DFT results

r2SCAN run on ordered RhGa0.5Al0.5 in No. 123 finished: N_4d(EF) of Rh in states/(eV·Rh atom) = 0.36, N_4s(EF) of Ga in states/(eV·Ga atom) = 0.008, N_4p(EF) of Ga in states/(eV·Ga atom) = 0.16, N_3p(EF) of Al in states/(eV·Al atom) = 0.13
r2SCAN run on Sr2PuO5 in C2/c finished: effective hole mass along the crystallographic c axis = 4.2 m₀, hole effective mass along a* = 16 m₀
HSE06 run on (001)-oriented Ba3P6Si4 surface in No. 11, terminated by 2 P over Ba, from the bulk band edges finished: surface electron affinity = 3.54 eV
r2SCAN run on AsBi2Pd3 in No. 36 finished: plasma frequency = 3.60 eV, Fermi velocity vF (rms) = 5.07 ×10⁵ m/s, product of resistivity and mean free path = 20.7 ×10⁻¹⁶ Ω m², lowest plasma frequency ωp = 2.88 eV, largest principal value of ωp = 4.01 eV, electrical resistivity times electron mean free path (ρ·λ) for transport along the best axis = 17.4 ×10⁻¹⁶ Ω m²
PBE0 run on F5RbTh in No. 14 finished: total magnetic moment per atom = 0.00 μB per atom
r2SCAN+rVV10 run on InAl2Sb3 in Cc (remark: without LO-TO splitting) finished: highest Γ-point phonon frequency = 320 cm⁻¹
r2SCAN run on Nb3V3Ir2 in Pmm2 finished: plasma frequency = 3.88 eV, Fermi velocity vF (rms) = 4.00 ×10⁵ m/s, product of resistivity and mean free path = 13.8 ×10⁻¹⁶ Ω m², lowest plasma frequency ωp = 3.75 eV, largest principal value of ωp = 4.03 eV, electrical resistivity times electron mean free path (ρ·λ) for transport along the best axis = 13.1 ×10⁻¹⁶ Ω m²
r2SCAN with HSE06 band edges run on ReO3-type O3U, substitutional W impurity at the U site (remark: The perfect crystal gains by a distortion that a defect or a carrier set off in another calculation, so it is probably unstable at 0 K, and these numbers are for the undistorted form) finished: ZPL energy for electron capture by the +1 charge state = 2.20 eV, lattice relaxation energy for electron capture by the +1 charge state = 0.52 eV, avg. phonon energy (e⁻ capture at q = +1) = 85 meV, classical activation energy for non-radiative electron capture by a centre of charge +1 = 1.36 eV, free-to-bound emission peak (radiative electron capture, initial q = +1) = 1.68 eV, emission linewidth at 300 K for electron capture by the +1 charge state = 0.51 eV